HfZr2N2 (Immm) / PBEsol / θD^el: 471.8 K
EuAg4In8 (C2/m), neutral In-site vacancy (site 3 of 4), relative to the pure elements, supercell of 26 atoms / r²SCAN (remark: doubtful: it includes the strain energy of another functional's geometry) / formation enthalpy: -0.09 eV
ordered Mg0.5Zn0.5Te (P3m1) / r2SCAN + spin-orbit coupling / intrinsic σ/τ at 900 K: 0.00019 ×10¹⁸ per Ω m s
LaRhSi (P2_13), spin-orbit: if heavy / r²SCAN / Allen-Dynes logarithmic average frequency ωln (r2SCAN, any SOC correction included): 11.9 meV / electron–phonon coupling constant times mean square phonon energy (r2SCAN, including any spin–orbit correction): 106 meV²
Zr (Fm-3m), (110) surface, 11.0 Å film / HISS (remark: doubtful: it includes the strain energy of another functional's geometry) / γ_surf: 1.77 J m⁻²; vs measured: Zr (α (hcp), P63/mmc): mean surface energy = 1.9 J/m²
La2ScMg3 (P4/mmm) / r²SCAN / ωp: 2.59 eV / √⟨v_F²⟩: 2.81 ×10⁵ m/s / product of electrical resistivity ρ and carrier mean free path λ: 23.3 ×10⁻¹⁶ Ω m² / ħω_p,min: 2.17 eV / maximum plasma frequency: 2.77 eV / product of bulk resistivity and mean free path (ρ0λ) along the optimal axis: 20.3 ×10⁻¹⁶ Ω m²
Sr6N3H2I (P-3m1) / r²SCAN / magnitude of CQ(I): 379 MHz / highest ν_NQR(I): 114 MHz
BaYMg2 (P4/mmm) / r²SCAN / ΔHf: -0.05 eV atom⁻¹